Simulation summary

| Crystal | Space group | Case | Theory | Remark | Result |
|---|---|---|---|---|---|
| Li3ZnNb4O12 | P1 | - | DFT-r2SCAN | - | DOS(EF) 0.27 per eV per atom |
| SrThN₂ | R3̄m, rhombohedral | - | r2SCANh, of the electrons alone, at long wavelengths | - | refractive index anisotropy (Δn) 0.220; index of refraction (n) 2.542 |
| ZnC₈O₄F₄·4H₂O | P1̄, triclinic | - | DFT-HSE06 | - | high-frequency dielectric constant ε∞ 2.55; index of refraction (n) 1.60; refractive index anisotropy (Δn) 0.256; below-gap reflectance 0.053; αe 21.8 Å³ per formula unit |
| Rb4SeTe | R-3m | - | vdW-DF3-opt1 | - | ΔEf -1.08 eV atom⁻¹ |
| Sn(110)/SrZnF₄(101) interface | - | - | r2SCAN+rVV10 with HSE06 band edges | this method failed a lab check: a barrier's change between two metals on one substrate | Schottky barrier to the conduction band 2.61 eV; Schottky barrier to the valence band 5.05 eV |
| SrCaAu₂Ga₂ | P3̄m1, trigonal | uniaxial [11̄00] strain of +0.75% | SevenNet-0 (machine-learned potential) | - | lowest q = 0 optical phonon frequency ν_opt (minus sign if imaginary) 42.51 cm-1 |
| lead sesquioxide (Pb₂O₃) | P2₁/c, monoclinic | (001) facet, 7.2 Å thick | DFT-PBEsol | - | surface EA 4.56 eV |
| Mg₄P₆N₁₂S | I4̄3m, cubic | - | DFT-r2SCAN | - | modulus of rigidity 78.2 GPa; E-modulus 201 GPa; Poisson's ratio σ 0.28; crystallographic density Dx 2.82 g cm⁻³; modulus of hydrostatic compression 153 GPa; universal anisotropy factor AU 0.29 |
| BaVO₃ | P1, triclinic | - | r2SCAN+U shifted to the HSE06 gap | - | calculated absorption threshold measured from the band-gap energy 0.14 eV; direct absorption onset at α = 10 μm⁻¹ 1.94 eV; linear absorption coefficient (direct transitions, 589 nm) 17 per μm; ideal solar cell efficiency η (thickness L = 0.5 μm, direct absorption) 25.0 % |
| GaAs(100) with a Ba₂CaWO₆(001) overlayer, coincidence cell 2 | - | - | r2SCAN+rVV10 | - | work per unit area to separate the interface into two free surfaces 1.43 J/m2; shortest interfacial contact distance 1.88 angstrom; interface dipole -2.86 eV |
| Hf2CoCuSn2 | P3m1 | - | DFT-r2SCAN | - | ΔEf -0.36 eV atom⁻¹ |
| ZrNiAg | P4/nmm | - | DFT-r2SCAN | - | average interband dielectric loss factor ε″ over the 800–2500 nm band 15 |
| NaLuCr₂O₈ | I4̄m2, tetragonal | - | DFT-r2SCAN | - | energy above the convex hull 0.0 meV per atom; cohesive energy (E_coh) 5.29 eV atom⁻¹; crystallographic density Dx 4.67 g cm⁻³ |
| Cr(110) on Ti-ended Ti3AlC2(0001) (312 MAX structure) | - | - | r2SCAN+rVV10 | - | reversible work per unit area to separate the interface into two free surfaces 4.22 J/m2; min(W_sep, 2γ_metal) 4.22 J/m2; metal–substrate distance 2.44 angstrom |
| Y₆Ag₂C | P2₁/c, monoclinic | - | DFT-r2SCAN | - | ωp 1.71 eV; rms band velocity at the Fermi level 1.67 ×10⁵ m/s; ρ·λ 31.0 ×10⁻¹⁶ Ω m²; minimum plasma frequency 1.56 eV; maximum Drude plasma frequency 1.79 eV; resistivity scaling figure of merit ρλ for the best axis 26.4 ×10⁻¹⁶ Ω m² |
| KPr(CO₃)₂ | C2/c, monoclinic | - | DFT-r2SCAN | 4f levels left out | calculated band gap 4.77 eV |
| Y₂Au₂Al | Cmmm, orthorhombic | - | rev-vdW-DF2 | - | volume per atom 22.2 Å³/atom |
| Mg₂MnNb₂O₈ | C2/c, monoclinic | - | r2SCAN+U | - | elastic modulus c44 75.7 GPa; elastic modulus c55 57.2 GPa; elastic modulus c66 51.1 GPa; elastic modulus c15 -10.6 GPa; elastic modulus c25 -1.7 GPa; elastic modulus c35 -22.7 GPa |
| C₂₀H₂₀N₆NiO₁₀ | P1̄, triclinic | - | r2SCAN+rVV10 | - | elastic modulus c11 37.0 GPa; elastic modulus c12 16.6 GPa; elastic modulus c13 22.8 GPa; elastic modulus c22 27.3 GPa; elastic modulus c23 14.8 GPa; elastic modulus c33 43.2 GPa |
| Sr₄Mg₆F₁₉ | I23, cubic | - | DFT-r2SCAN | - | rms atomic displacement of strontium per Cartesian direction at 0 K 0.046 angstrom; rms atomic displacement of magnesium per Cartesian direction at 0 K 0.051 angstrom; rms atomic displacement of fluorine per Cartesian direction at 0 K 0.066 angstrom |
| Cu₄Zn₂Ga₃ | C2/m, monoclinic | - | DFT-r2SCAN | - | free-carrier plasma energy without interband screening 7.18 eV; minimum principal-axis bare plasma energy ħω_p,min 6.13 eV; energy of the lowest plasmon mode 14.13 eV; LSPR quality factor −ε′/ε″ (λ = 633 nm) 0.64; solar-weighted absorptance of an optically thick sample 25 %; luminous transmittance of a 10 nm thick film 22 % |
| Sr₅Ag | P4/mmm, tetragonal | - | DFT-r2SCAN | - | elastic modulus c11 35.0 GPa; elastic modulus c12 0.8 GPa; elastic modulus c13 11.2 GPa; elastic modulus c33 22.7 GPa; elastic modulus c44 9.6 GPa; elastic modulus c66 1.3 GPa |
| Ba₂CaF₆ | Immm, orthorhombic | (010) facet, 5.9 Å thick | HISS | doubtful: it includes the strain energy of another functional's geometry | E_surf 0.61 J/m2 |
| CuAlSnSe4 | I-4 | - | DFT-PBEsol | - | lowest q = 0 optical phonon frequency ν_opt (minus sign if imaginary) 64.45 cm-1 |